Computed values

Q: What does DFT-PBE give for hexagonal CrSi2?
A: The unit cell volume is 107.0 Å³ and the number of atoms in the cell is 9.

Task: estimate the MACE-MPA-0+D3(BJ) (machine-learned potential) result for monoclinic Ba2LaTaO6 (C2/m).
Answer: conventional cell volume (20 atoms) 326.3 Å³ and volume per atom 16.31 Å³

Q: What does DFT-r2SCAN give for monoclinic Cr2Si (C2/m)?
A: The cell volume is 356.7 Å³ and the number of atoms in the cell is 30.

Q: What does PET-MAD-S 1.6+D3(BJ) (machine-learned potential) give for BaMgNF (P4/nmm)?
A: The cell volume V (Z = 2) is 133.8 Å³ and the volume per atom is 16.72 Å³.

Q: What does MACE-MPA-0 (machine-learned potential) give for tetragonal MgAl2TiO6 (P4/mmm)?
A: The unit cell volume is 95.54 Å³ and the number of atoms in the cell is 10.

Q: What does r²SCAN+rVV10 give for trigonal Sr5Bi2Te2Se6 (P-3m1)?
A: The volume of the conventional unit cell (Z = 1) is 470.2 Å³.

Task: estimate the MACE-MPA-0 (machine-learned potential) result for TaW3Ge4Si4 (Cm).
Answer: conventional cell volume (24 atoms) 350.7 Å³

Task: estimate the MS0 result for Y4InGaN2 (P-6m2).
Answer: volume of the conventional unit cell 163.5 Å³ and number of formula units Z 1

Task: estimate the SevenNet-l3i5 (machine-learned potential) result for monoclinic ordered Sn0.5Ge0.5Se0.5Te0.5 (Cm).
Answer: unit cell volume 455.1 Å³ and number of atoms in the cell 16

Q: What does MACE-MPA-0 (machine-learned potential) give for tetragonal LaEr2In (P4/mmm)?
A: The volume of the unit cell is 119.7 Å³ and the number of atoms in the cell is 4.

Task: estimate the DFT-PBEsol result for triclinic ordered KLi4Ta0.5Nb0.5O5 (P1).
Answer: volume of the unit cell 237.7 Å³ and number of atoms in the cell 22

Q: What does LDA+U give for cubic Cu3ZnO4 (P-43m)?
A: The volume of the unit cell is 84.28 Å³ and the number of atoms in the cell is 8.

Q: What does SevenNet-l3i5 (machine-learned potential) give for Pt4SeS3 (Pm-3m)?
A: The cell volume (8 atoms) is 136.9 Å³ and the volume per atom is 17.11 Å³.

Task: estimate the HSE12s result for trigonal La3N2S (P-3m1).
Answer: volume of the conventional unit cell (6 atoms) 123.0 Å³

Task: estimate the DFT-PBEsol result for orthorhombic La3NbO7 (Pnma).
Answer: unit cell volume (44 atoms) 650.9 Å³

Q: What does HSE06+D3 give for orthorhombic H5NBr2 (Imm2)?
A: The volume of the unit cell is 258.5 Å³, the number of atoms in the cell is 16 and the volume per atom is 16.16 Å³.

Task: estimate the DFT-PBEsol result for tetragonal Ga2NAs (P-4m2).
Answer: unit-cell volume (4 atoms) 65.63 Å³ and volume per atom 16.41 Å³

Q: What does DFT-r2SCAN give for hexagonal Lu2In (P63/mmc)?
A: The cell volume V is 155.7 Å³ and the number of formula units Z is 2.

Task: estimate the DFT-r2SCAN result for cubic LiSrZrAu (F-43m).
Answer: conventional cell volume 377.2 Å³, number of atoms in the cell 16 and volume per atom 23.58 Å³

Task: estimate the DFT (LDA) result for In2Ga (Cmcm).
Answer: cell volume V (Z = 4) 269.3 Å³ and volume per atom 22.44 Å³

Q: What does MACE-MPA-0 (machine-learned potential) give for orthorhombic Au4GeSiSb4 (Amm2)?
A: The cell volume is 486.3 Å³ and the number of formula units Z is 2.

Q: What does DFT-PBE give for YScNi2 (Fm-3m)?
A: The unit cell volume (16 atoms) is 283.2 Å³.

Task: estimate the DFT-r2SCAN result for tetragonal Ag2CuSbSe4 (I-42m).
Answer: unit cell volume (16 atoms) 412.4 Å³

Task: estimate the MACE-MPA-0 (machine-learned potential) result for tetragonal Ti4Cu3 (I4/mmm).
Answer: volume of the conventional unit cell (14 atoms) 207.8 Å³ and volume per atom 14.85 Å³

Task: estimate the DFT (LDA) result for trigonal K2AgBr3 (P-3m1).
Answer: cell volume (6 atoms) 168.0 Å³

Task: estimate the MACE-MPA-0 (machine-learned potential) result for tetragonal SrFe2PbO6 (P4/mmm).
Answer: unit-cell volume 122.6 Å³ and number of formula units Z 1

Task: estimate the DFT-PBEsol result for orthorhombic Na2GeO3 (Cmc21).
Answer: unit-cell volume (Z = 4) 335.7 Å³ and volume per atom 13.99 Å³

Task: estimate the DFT-PBEsol result for ThCr2Si2-type LaCo2Si2.
Answer: unit-cell volume 155.7 Å³, number of atoms in the cell 10 and volume per atom 15.57 Å³

Task: estimate the SevenNet-0+D3(BJ) (machine-learned potential) result for rhombohedral Li2TaNbO6 (R3).
Answer: unit cell volume (hexagonal axes) 319.7 Å³, number of formula units Z 3 and volume per atom 10.66 Å³

Q: What does DFT-PBE give for BaSrIn4P4 (P-3m1)?
A: The unit cell volume is 278.9 Å³ and the number of formula units Z is 1.

Q: What does DFT-PBEsol give for trigonal Ga2B2As3Sb (P3m1)?
A: The cell volume V is 151.9 Å³, the number of formula units Z is 1 and the volume per atom is 18.99 Å³.

Task: estimate the DFT-r2SCAN result for hexagonal Mn2Co3Si (P63/mmc).
Answer: cell volume V 146.0 Å³ and number of formula units Z 2